DFT results

Calculations on InP2S3Y6 (C2/m) with r2SCAN yield a band centre from the Fermi level (filled shells, P 3p) of -3.22 eV, an electrons per atom (filled shells, S 3p) of 4.7 and a band centre from the Fermi level (filled shells, S 3p) of -5.00 eV.

Calculations on LaPt2In (Amm2) with r2SCAN yield a states at the Fermi level of 0.27 per eV per atom.